When trigonal BaRuSbO<sub>6</sub> (P312) is calculated with DFT-r2SCAN, the m<sub>h</sub>* (ab plane) is 7.3 m0 and the hole effective mass along the c axis is 18 m0.

When NaRuF6 (R-3, no. 148) is calculated with DFT-r2SCAN, the m<sub>h</sub>* (ab plane) is 15 m0 and the hole effective mass along the c axis is 16 m0.

We ran DFT-r2SCAN on rhombohedral Ba<sub>3</sub>Rh<sub>2</sub>O<sub>9</sub> (R-3c) and found that its m<sub>h</sub>* (ab plane) is 19 m0 and its hole effective mass along the c axis is 1.7 m0.

We ran r2SCAN+rVV10 on hexagonal RbScSe<sub>2</sub> (P6<sub>3</sub>/mmc) and found that its m<sub>h</sub>* (ab plane) is 0.47 m0.

We ran r2SCAN+rVV10 on monoclinic Mn<sub>4</sub>In<sub>4</sub>Se<sub>5</sub>S<sub>5</sub> (Cm) and found that its hole effective mass along the b axis is 0.45 m0 and its hole effective mass along the c axis is 3.1 m0.

When TaOBr2Cl (C2/m) is calculated with r2SCAN+rVV10, the hole effective mass along the b axis is 0.91 m0, the hole mass 9° off the a-axis is 11 m0 and the hole effective mass at 9° from the normal to the ab plane is 46 m0.

When triclinic C<sub>10</sub>H<sub>24</sub>Cl<sub>3</sub>CuN (P-1) is calculated with r2SCAN+rVV10, the hole mass 8° off [1−10] is 28 m0.

We ran r2SCAN+rVV10 on trigonal Mn<sub>2</sub>PS<sub>6</sub> (P-31m) and found that its m<sub>h</sub>* (ab plane) is 0.80 m0 and its hole effective mass along the c axis is 17 m0.

We ran r2SCAN+rVV10 on monoclinic InGeF<sub>5</sub> (C2/m) and found that its hole effective mass along the b axis is 0.90 m0, its hole effective mass at 9° from the a* axis is 2.2 m0 and its m<sub>h</sub>* (9° from c) is 17 m0.

When rhombohedral BaPuBr<sub>6</sub> (R-3) is calculated with r2SCAN+rVV10, the m<sub>h</sub>* (ab plane) is 13 m0 and the hole effective mass along the c axis is 2.1 m0.

We ran r2SCAN+rVV10 on monoclinic Na<sub>3</sub>Pm<sub>2</sub>AcS<sub>6</sub> (C2/m) and found that its effective mass of holes along c* is 0.81 m0, its hole effective mass along [100] is 2.8 m0 and its hole effective mass along the b axis is 2.9 m0.

When tetragonal BiAlSCl<sub>4</sub> (I-4) is calculated with r2SCAN+rVV10, the m<sub>h</sub>* (ab plane) is 43 m0 and the hole effective mass along the c axis is 17 m0.

We ran r2SCAN+rVV10 on monoclinic K<sub>4</sub>V<sub>2</sub>S<sub>7</sub> (C2/m) and found that its hole effective mass at 22° from the normal to the ab plane is 0.34 m0, its hole effective mass along the b axis is 1.1 m0 and its hole mass 8° off [10−1] is 4.8 m0.

We ran r2SCAN+rVV10 on RbBaVSe4 (P21/m) and found that its hole effective mass along the b axis is 0.48 m0 and its hole effective mass along [100] is 2.1 m0.

When gamma′-vanadia (Pnma) is calculated with DFT-r2SCAN, the hole effective mass along the b axis is 1.6 m0, the hole effective mass along the c axis is 3.5 m0 and the hole effective mass along [100] is 4.3 m0.

We ran r2SCAN+rVV10 on Rb2CoPt2S4 (C2/m) and found that its m<sub>h</sub>* (4° from c) is 3.5 m0 and its hole effective mass at 4° from the a* axis is 4.8 m0.

We ran r2SCAN+rVV10 on monoclinic Cs<sub>2</sub>CaSn<sub>2</sub>S<sub>4</sub> (C2/m) and found that its hole mass 25° off [101] is 0.45 m0, its hole effective mass along the b axis is 1.6 m0 and its hole mass 19° off [10−1] is 3.6 m0.

We ran r2SCAN+rVV10 on monoclinic Cd[B(OH)<sub>4</sub>]<sub>2</sub>·2H<sub>2</sub>O (P2/c) and found that its hole mass 4° off [101] is 4.8 m0, its hole effective mass along the b axis is 5.3 m0 and its hole mass 3° off [10−1] is 9.4 m0.

We ran DFT-r2SCAN on BeSeO3·H2O (P212121) and found that its hole effective mass along the b axis is 2.8 m0, its hole effective mass along [100] is 8.7 m0 and its hole effective mass along the c axis is 10 m0.

When orthorhombic KFeNp<sub>2</sub>S<sub>4</sub> (Cmcm) is calculated with DFT-r2SCAN, the hole effective mass along [100] is 2.3 m0.

We ran r2SCAN+rVV10 on hexagonal WMoTe<sub>3</sub>Se (P-6m2) and found that its m<sub>h</sub>* (ab plane) is 0.53 m0 and its hole effective mass along the c axis is 13 m0.

When CaLaCoNbO6 (Pc) is calculated with r2SCAN+U, the hole effective mass at 14° from the normal to the ab plane is 3.7 m0, the hole effective mass along the b axis is 7.4 m0 and the hole mass 14° off the a-axis is 15 m0.

We ran r2SCAN+U+rVV10 on trigonal MnNpI<sub>6</sub> (P-31m) and found that its m<sub>h</sub>* (ab plane) is 12 m0 and its hole effective mass along the c axis is 2.8 m0.

We ran r2SCAN+rVV10 on monoclinic K<sub>3</sub>NdY<sub>2</sub>Se<sub>6</sub> (C2/m) and found that its hole effective mass along [100] is 0.53 m0, its hole effective mass along the b axis is 0.53 m0 and its effective mass of holes along c* is 2.9 m0.

We ran r2SCAN+U on monoclinic Ni<sub>2</sub>VO<sub>3</sub>(PO<sub>4</sub>) (Cm) and found that its hole mass 4° off [10−1] is 1.6 m0, its hole effective mass along the b axis is 3.9 m0 and its hole mass 20° off [101] is 6.6 m0.

When KHgMnBr5 (C2/c) is calculated with r2SCAN+U+rVV10, the m*<sub>h</sub> (∥ [101]) is 4.3 m0, the m*<sub>h</sub> (∥ [10−1]) is 5.3 m0 and the hole effective mass along the b axis is 19 m0.

When orthorhombic Ca<sub>11</sub>AlSb<sub>9</sub> (Iba2) is calculated with r2SCAN+rVV10, the hole effective mass along the b axis is 0.45 m0, the hole effective mass along [100] is 0.53 m0 and the hole effective mass along the c axis is 0.56 m0.

We ran r2SCAN+rVV10 on monoclinic C<sub>10</sub>H<sub>12</sub>N<sub>2</sub>O<sub>5</sub> (P2<sub>1</sub>) and found that its hole mass 3° off the a-axis is 6.0 m0 and its hole effective mass along the b axis is 31 m0.

We ran DFT-r2SCAN on K2NaSbF6 (P21/c) and found that its hole effective mass along the b axis is 6.4 m0, its m<sub>h</sub>* (13° from c) is 8.1 m0 and its hole effective mass at 13° from the a* axis is 9.7 m0.

When orthorhombic TeSe (Fddd) is calculated with r2SCAN+rVV10, the hole effective mass along the b axis is 0.65 m0, the hole effective mass along [100] is 0.83 m0 and the hole effective mass along the c axis is 0.97 m0.

We ran r2SCAN+rVV10 on monoclinic YSc<sub>3</sub>Te<sub>6</sub> (P2<sub>1</sub>/m) and found that its hole mass 9° off [10−1] is 0.25 m0, its hole effective mass along the b axis is 1.2 m0 and its hole mass 10° off [101] is 1.2 m0.

When monoclinic Ca<sub>4</sub>NBr<sub>5</sub> (C2/m) is calculated with r2SCAN+rVV10, the hole effective mass along the b axis is 2.3 m0 and the hole effective mass along the c axis is 5.8 m0.